Simulation summary

SrNi<sub>4</sub>In [F-43m] by r²SCAN → magnetic moment 0.14 μB per atom
MgLaMn<sub>2</sub>Al [F222] by HSE12s (remark: doubtful: this method may have relaxed the cell to another structure than the given one) → magnetic moment 1.81 μB per atom
Zn<sub>3</sub>Ga<sub>2</sub>Al<sub>4</sub>Se<sub>12</sub> [C2] by r2SCAN+rVV10 → magnetic moment 0.00 μB per atom
SrMgV(PO<sub>4</sub>)<sub>2</sub> [P-1] by r2SCAN+U → magnetic moment 0.00 μB per atom
RbBiF<sub>4</sub> [Pnma] by r²SCAN → magnetic moment 0.00 μB per atom
Co<sub>3</sub>V<sub>2</sub>O<sub>8</sub> [Cmc2<sub>1</sub>] by r2SCAN+U → magnetic moment 0.69 μB per atom
Y3Zn2Al [P4/mmm] by r²SCAN → magnetic moment 0.00 μB per atom
Pt<sub>7</sub>SnSi<sub>2</sub> [I4/mmm] by r²SCAN → magnetic moment 0.00 μB per atom
TaOBr<sub>2</sub> [C2/m] by r2SCAN+D4 → magnetic moment 0.00 μB per atom
SnV<sub>3</sub>O<sub>9</sub> [Cc] by r2SCAN+U → magnetic moment 0.08 μB per atom
Au5Ni2 [I4/mmm], at 2 GPa by optPBE-vdW → magnetic moment 0.11 μB per atom
NiPt2Rh [P4/mmm] by HSE06 → magnetic moment 0.36 μB per atom
ilmenite MnIrO<sub>3</sub> by HSE06 (remark: not the ground state) → magnetic moment 0.00 μB per atom
Nb<sub>13</sub>Co<sub>11</sub>Ge<sub>12</sub> [Pm] by r²SCAN (remark: the magnetic order is undecided) → magnetic moment 0.00 μB per atom
Li<sub>2</sub>CrBr<sub>4</sub> [C2/m] by MGGAC → magnetic moment 0.00 μB per atom
Bi2Al4O9 [Pbam] by r²SCAN → magnetic moment 0.00 μB per atom